First-principles data

Q: What does LDA give for Co (Im-3m)?
A: The unit cell volume is 20.44 Å³, the number of atoms in the cell is 2 and the volume per atom is 10.22 Å³.

Task: estimate the r²SCAN result for Eu3Ag2 intermetallic (P4/mbm).
Answer: volume of the conventional unit cell 307.2 Å³ and number of formula units Z 2

Q: What does r²SCAN give for potassium molybdenum sulfide (KMo6S12) (P-1)?
A: The unit cell volume (Z = 1) is 449.2 Å³ and the volume per atom is 23.64 Å³.

Task: estimate the r²SCAN result for RhSn4 intermetallic (P3121).
Answer: unit-cell volume 349.8 Å³, number of formula units Z 3 and volume per atom 23.32 Å³